First-principles data

Q: What does PBEsol+DMFT give for the (100) surface plane of BaIrNiAs2 [I-4m2] (6.0 Å thick film)?
A: The electronic heat capacity coefficient is 4.605 mJ/(mol K²).

Task: estimate the PBEsol+DMFT result for Ta2MoGa2 [P4/mbm].
Answer: electronic heat capacity coefficient 3.765 mJ/(mol K²)

Q: What does PBEsol+DMFT give for tetragonal bilayer strontium ruthenate (Sr3Ru2O7) (biaxially strained by +2% in the (110) plane, cell otherwise fixed)?
A: The electronic heat capacity coefficient is 63.64 mJ/(mol K²).
Measurements on unstrained Sr3Ru2O7 (Ccce) find a Sommerfeld coefficient of 220 mJ/(mol K²) (specific heat).

Q: What does PBEsol+DMFT give for TiPt [P21/m]?
A: The electronic heat capacity coefficient is 4.684 mJ/(mol K²).

Task: estimate the PBEsol+DMFT result for ZrRu4Al3 [P4/mmm].
Answer: electronic heat capacity coefficient 16.888 mJ/(mol K²)

Q: What does PBEsol+DMFT give for CsCl-type RuSi [Pm-3m]?
A: The electronic heat capacity coefficient is 0.470 mJ/(mol K²).

Task: estimate the PBEsol+DMFT result for the (100) surface of HfMo2Ga2 [P4/mbm] (10.3 Å film).
Answer: electronic heat capacity coefficient 8.310 mJ/(mol K²)

Task: estimate the PBEsol+DMFT result for AlB2-type chromium diboride (CrB2).
Answer: electronic heat capacity coefficient 18.636 mJ/(mol K²)
In the lab, it shows a Sommerfeld coefficient of 13.59 mJ/(mol K²).

Q: What does PBEsol+DMFT give for CaRhSi5 [P4/mmm]?
A: The electronic heat capacity coefficient is 5.033 mJ/(mol K²).

Q: What does PBEsol+DMFT give for Fe3Al2Pb [P-6m2]?
A: The electronic heat capacity coefficient is 125.28 mJ/(mol K²).

Task: estimate the PBEsol+DMFT result for the (0001) surface plane of Ru4Co [R-3m] (10.6 Å thick film).
Answer: electronic heat capacity coefficient 25.270 mJ/(mol K²)

Task: estimate the PBEsol+DMFT result for MgNiGa5 [P4/mmm].
Answer: electronic heat capacity coefficient 7.399 mJ/(mol K²)

Q: What does PBEsol+DMFT give for ScTiFeRe3 [R3m]?
A: The electronic heat capacity coefficient is 33.828 mJ/(mol K²).

Q: What does PBEsol+DMFT give for CoCuAl3 [R3m]?
A: The electronic heat capacity coefficient is 10.915 mJ/(mol K²).

Task: estimate the PBEsol+DMFT result for HfVS2Te2 [P-6m2] (at the lattice parameters of HfMoS2Te2).
Answer: electronic heat capacity coefficient 21.768 mJ/(mol K²)

Task: estimate the PBEsol+DMFT result for CrCo8 [I4/mmm] (+0.8% [100] uniaxial strain).
Answer: electronic heat capacity coefficient 71.739 mJ/(mol K²)

Q: What does PBEsol+DMFT give for V6Fe7 [R-3m]?
A: The electronic heat capacity coefficient is 107.74 mJ/(mol K²).

Q: What does PBEsol+DMFT give for Ni (nickel) (+0.75% [111] uniaxial strain)?
A: The electronic heat capacity coefficient is 23.04 mJ/(mol K²).
In the lab, unstrained Ni (Fm-3m) shows a Sommerfeld coefficient of 7.3 mJ/(mol K²) (approximate, below 5 K).

Q: What does PBEsol+DMFT give for Nb5Te2 [I4/mmm]?
A: The electronic heat capacity coefficient is 16.121 mJ/(mol K²).

Q: What does PBEsol+DMFT give for Y2Co2Ga [Cmmm]?
A: The electronic heat capacity coefficient is 18.125 mJ/(mol K²).

Q: What does PBEsol+DMFT give for Cr2InC [P6_3/mmc] (at the lattice parameters of V2InC)?
A: The electronic heat capacity coefficient is 18.552 mJ/(mol K²).

Q: What does PBEsol+DMFT give for Sc3CoPt2 [P4/mmm]?
A: The electronic heat capacity coefficient is 14.532 mJ/(mol K²).

Task: estimate the PBEsol+DMFT result for Ta6NiPt [Pm-3].
Answer: electronic heat capacity coefficient 15.088 mJ/(mol K²)

Q: What does PBEsol+DMFT give for Hf5Mn4Co [P4/mmm]?
A: The electronic heat capacity coefficient is 37.38 mJ/(mol K²).

Q: What does PBEsol+DMFT give for Lu2IrCo [P4/mmm] (at 10 GPa)?
A: The electronic heat capacity coefficient is 8.748 mJ/(mol K²).

Q: What does PBEsol+DMFT give for NiSnBi [R-3m]?
A: The electronic heat capacity coefficient is 2.637 mJ/(mol K²).

Task: estimate the PBEsol+DMFT result for Co3Ni3GeSi5 [Pmm2].
Answer: electronic heat capacity coefficient 31.07 mJ/(mol K²)

Task: estimate the PBEsol+DMFT result for MgTi2O4 [Fd-3m] (+2% uniaxial strain along [001]).
Answer: electronic heat capacity coefficient 20.881 mJ/(mol K²)

Task: estimate the PBEsol+DMFT result for ZrTi2Fe3 [P4/mmm].
Answer: electronic heat capacity coefficient 7.056 mJ/(mol K²)

Task: estimate the PBEsol+DMFT result for Mo2Ir3Co3 [Pm].
Answer: electronic heat capacity coefficient 29.568 mJ/(mol K²)

Task: estimate the PBEsol+DMFT result for Ni3AuAl2 [P6/mmm].
Answer: electronic heat capacity coefficient 12.840 mJ/(mol K²)

Q: What does PBEsol+DMFT give for HfTiVSe6 [Cm] (+3% axial strain along [010] at fixed cross-section)?
A: The electronic heat capacity coefficient is 47.016 mJ/(mol K²).